First-principles data

rhombohedral Se1 Sn1 Y2 in #166
functional: r2SCAN
volume-normalized absorption cross-section of a small spherical particle in water, averaged over λ = 700–1350 nm: 7.7 μm² per μm³
volume-normalized absorption cross-section of a small spherical particle in water, averaged over λ = 400–700 nm: 16.7 μm² per μm³

CsCl-type LuPd in Pm-3m, wavelength: 633, thickness: 10
functional: PBEsol
volume-normalized absorption cross-section of a small spherical particle in water, averaged over λ = 700–1350 nm: 5.6 μm² per μm³
mean interband contribution to Im ε between 800 and 2500 nm: 7.9

cubic Mo1 Re2 Ti1 in #225
functional: r2SCAN
volume-normalized absorption cross-section of a small spherical particle in water, averaged over λ = 700–1350 nm: 2.7 μm² per μm³
volume-normalized absorption cross-section of a small spherical particle in water, averaged over λ = 400–700 nm: 9.4 μm² per μm³